Compound & Symmetry & System & Theory & Result \\
\hline
N7ScSi4Sr & P6_3mc & - & r2SCAN & optical permittivity ε_opt 4.91; vibrational part of the static dielectric constant 9.25; refr. index 2.22; birefringence 0.003; R (below Eg) 0.143; αel 19.5 Å³ per formula unit \\
Ag3PuCl6 & R-3 & - & r²SCAN+rVV10 & nearest-neighbour Ag–Cl distance 2.65 angstrom; nearest-neighbour Pu–Cl distance 2.72 angstrom \\
Al2O3 & C2/m & Cu interstitial migration, θ-phase, 1+ charge state & r2SCAN & Em along [0 1 0] 0.07 eV; upper-bound migration energy Em parallel to the (2 0 -1) plane 1.97 eV; upper bound on the 3D migration barrier 2.39 eV \\
Nb2O5 & Pmmn & - & PET-MAD-S 1.6+D3(BJ) (machine-learned potential) & lowest zone-center optical phonon frequency (negative if imaginary) 34.63 1/cm \\